PtCu₃ intermetallic [R-3m], in the PtNi₃ lattice by DFT-PBEsol (remark: without LO-TO splitting) -> maximum zone-center phonon frequency (no LO-TO splitting) 295 cm⁻¹
InLiO₄Si olivine by DFT-r2SCAN (remark: without LO-TO splitting) -> maximum zone-center phonon frequency (no LO-TO splitting) 1045 cm⁻¹